ordered Mg0.5Hg0.5Se in No. 15 by optB88-vdW (remark: doubtful: it includes the strain energy of another functional's geometry) => formation energy -0.7 eV/atom
Zr6MoAg in No. 12, lead-on-molybdenum substitution (Pb_Mo), 1 in 4 by DFT (PBEsol) => density of states within about 0.4 eV of the Fermi level 1.040 states/eV per atom
I41/amd TaBO4(100) on P-4m2 InGaP2(100) [zincblende (110)] by r2SCAN+rVV10 with HSE06 band edges => valence offset (film less substrate) -3.14 eV, conduction offset (film less substrate) 0.372 eV
ScCuAg in No. 129 by DFT (r2SCAN) => colour CIELAB (L*) 77, colour CIELAB (a*) -7, colour CIELAB (b*) 7, colour CIELAB (C*) 11